SnTeSe₄ (C2/m, #12) by r2SCAN+rVV10 => specific heat capacity at constant volume cV (T = 298 K) 0.257 J g⁻¹ K⁻¹
LaCuOS (001) [P4/nmm] deposited on Cu₃NbSe₄ (100) [P4̄3m] by r2SCAN+rVV10 => minimum interfacial distance 2.23 Å
SrCaY₂Se₄ (P2/m, #10) by r2SCAN+rVV10 => R(450 nm) 9 %, R(550 nm) 5 %, R(633 nm) 22 %, R(650 nm) 29 %
MgHgGe₂As₄ (I4̄, #82) by PET-OMAD-S (machine-learned potential) => min. optical phonon freq. at Γ (imag. as negative) 31.59 cm⁻¹
scheelite zirconium orthogermanate, +6.75% [100]/[001] shear strain by HSE06+BSE => Eb^exc of the direct-exciton ground state 0.471 eV, refractive index at λ = 589 nm from the Bethe–Salpeter equation 2.187
Tl2PtCl6 (Fm-3m) by r2SCAN and r2SCAN+rVV10 => static dielectric constant κ 12.7
Ag₈SF₆ (R3̄, #148) by HSE06 => calculated direct gap Eg,dir 1.393 eV, hole effective mass (harmonic mean over directions) 1.373 mₑ
Cmcm CsCuO(010) on F-43m YNiSb(110), fit 2 by r2SCAN+rVV10 => ideal work of separation 0.576 J/m², minimum interfacial distance 2.15 Å, dipole-induced potential shift at the interface -2.92 eV
Ta₄Cr₃C₇ (R3, #146) by PBEsol+DMFT => largest lasting magnetic moment of any d shell in the paramagnetic regime 1.548 μ_B, largest unscreened (instantaneous) d-shell local moment 2.375 μ_B
glassy Sn₀.₃₁Zn₀.₃In₀.₂₆Ga₀.₁₃O₁.₅ by r²SCAN (remark: a learned potential made the glass) => εs 15.375
GdZnAsO (P4/nmm, #129), T = 600 K by r²SCAN => cubic-to-harmonic force ratio in percent at classical thermal displacements 25, Γ_4ph as a percentage of Γ_total for heat-carrying phonons 14, percentage of lattice thermal conductivity from wave-like tunnelling 6
Ag3SeF (R3) by SevenNet-0 (machine-learned potential) (remark: without LO-TO splitting) => top zone-centre optical mode 199 cm⁻¹